crystal & symmetry & system & method & remark & result & lab value \\
\hline
strontium nickel platinum antimonide (Sr$_{2}$NiPt$_{4}$Sb$_{3}$) & #115 & - & r²SCAN & - & site-projected magnetic moment of Ni 0.93 μB & - \\
Cd$_{4}$SSe$_{3}$ & #31 & Va$_\text{S}$ defect & r²SCAN+rVV10 with HSE06 band edges & further charges may be stable & charge-state transition level (2+/0) referenced to the VBM 0.82 eV; charge-state transition level (2+/0) under the CBM 0.91 eV & - \\
AsSeTlZn & #160 & - & HSE06 & - & atomic volume 27.0 Å³ per atom & - \\
KDA (potassium arsenate monobasic) & #122 & - & r²SCAN & - & energy above the convex hull 11 meV/atom; E$_{coh}$ per atom 3.93 eV per atom; calculated density 2.92 g/cm³ & density 2.867 g/cm³ (specific gravity) \\